DFT results

Formula & System & Theory & Remark & Effective correlation energy U (charge -1) [eV] \\
\hline
amorphous GeO$_{2}$ & copper replacing germanium, mean across sites & DFT-HSE06 & this method failed its lab check; a learned potential made the glass; only 1 of 6 sites gave a value & 1.25 \\